DFT results

MgHg6 [R-3, #148]; r2SCAN; volume of the conventional unit cell (hexagonal axes) 521.0 Å³; number of atoms in the cell 21
HgS (mercury sulfide) [Cmc21, #36]; PET-OMat-S (machine-learned potential); volume of the conventional unit cell (8 atoms) 216.1 Å³; volume per atom 27.01 Å³
Ca2Al3Sn [R-3m, #166]; r2SCAN; volume of the conventional unit cell (hexagonal axes, Z = 3) 406.1 Å³; volume per atom 22.56 Å³
BeAl4 [I4/m]; r2SCAN; volume of the conventional unit cell 146.0 Å³; number of atoms in the cell 10